DFT results

cubic CoNiCuSi (F-43m, No. 216) was studied in r²SCAN, where its total magnetic moment equals 0.00 μB/formula unit.

CdBeO2 (P21/c) was studied in r²SCAN, where its total magnetic moment equals 0.00 μB/formula unit.

tetragonal AcVO4 (I41/amd, No. 141) was studied in r²SCAN, where its total magnetic moment equals 0.00 μB/formula unit.

Within PBEsol, cubic TiIrCo4 (F-43m, No. 216) is found to have a total magnetic moment of 5.90 μB/formula unit.

orthorhombic TlH2SI (Pmma, No. 51) was studied in r²SCAN+rVV10, where its total magnetic moment equals 0.00 μB/formula unit.

Within rev-vdW-DF2, Sb3Te2S (P-3m1) is found to have a total magnetic moment of 0.00 μB/formula unit.

Within r²SCAN, hexagonal Re2OsC (P-6m2, No. 187) is found to have a total magnetic moment of 0.00 μB/formula unit.

AuIn2AlAs2Te2 (P-4m2) was studied in r²SCAN+rVV10, where its total magnetic moment equals 0.00 μB/formula unit.

Fe5CoPt2 (I4/mmm) was studied in r²SCAN, where its total magnetic moment equals 17.91 μB/formula unit.

rhombohedral KRhSe2 (R-3m, No. 166) was studied in PBE, where its total magnetic moment equals 0.00 μB/formula unit.

Within r²SCAN, TaGe2 (P6222) is found to have a total magnetic moment of 0.00 μB/formula unit.

CsGaCl4 (I-4) was studied in optB86b-vdW, where its total magnetic moment equals 0.00 μB/formula unit.